DFT results

| Crystal | Symmetry | System | Method | Remark | Result |
|---|---|---|---|---|---|
| AuIn₅ | No. 123 | - | hybrid DFT (HSE06) | - | density of states within about 0.2 eV of the Fermi level 0.359 states/eV per atom |
| C-type Dy₂O₃ | - | Si(O) | r²SCAN with HSE06 band edges | - | zero phonon line (hole capture at charge +3) 3.22 eV; mean phonon energy (hole capture at charge +3) 50 meV; emission peak if radiative (hole capture at charge +3) 2.26 eV |
| Sc₄PdAl₁₂ | No. 229 | - | DFT (r2SCAN) | - | mean Bader charge (Sc) 1.36 e; mean Bader charge (Pd) -3.39 e; mean Bader charge (Al) -0.17 e |
| RbInCrCl6 | C2 | - | r²SCAN+U+rVV10 | - | mean Bader charge (Rb) 0.89 e; mean Bader charge (In) 1.75 e; mean Bader charge (Cr) 1.40 e; mean Bader charge (Cl) -0.67 e |
| AgTiTeO₆ | No. 15 | 300 K | DFT (r2SCAN) | - | median speed (heat carriers along the best direction) 2.1 km/s; median lifetime (heat carriers along the best direction) 13 ps |
| Mn₂AlCr₃Se₈ | No. 166 | - | DFT (r2SCAN) | - | bulk modulus 74 GPa |
| ordered Mg₀.₅Zn₀.₅S | No. 33 | - | DFT (r2SCAN) | without LO-TO splitting | highest zone-center phonon 363 cm⁻¹ |
| Mg₁₄CoCrO₁₆ | No. 47 | - | r²SCAN+U | - | magnetisation 0.22 T; spin polarisation at Fermi level -61 % |
| Bi4NbO8Br | Pbcn | - | DFT (r2SCAN) | - | quadrupole coupling size (Br) 29.0 MHz; highest NQR line (Br) 14.7 MHz |
| (001) BaMgAg surface | No. 62 | film thickness 9.0 Å | hybrid DFT (HSE06) | doubtful: it includes the strain energy of another functional's geometry | surface energy 0.5 J/m² |
| ruthenium disulfide (100)/copper tantalum selenide (100) heterostructure | - | - | r²SCAN+rVV10 with HSE06 band edges | - | valence offset (film less substrate) -0.00965 eV; conduction offset (film less substrate) -0.655 eV |
| Fe₄Ni₃Pt | No. 139 | - | PBEsol+DMFT | - | largest lasting moment of a d shell in the paramagnet 2.206 μB; largest instantaneous moment of a d shell 2.576 μB |